rhombohedral Cs₄Pm₃TbSe₈ (R3̄m) was studied in r²SCAN+rVV10, where its electron eff. mass (ab plane) equals 0.46 mₑ and its electron effective mass along the c axis equals 0.61 mₑ.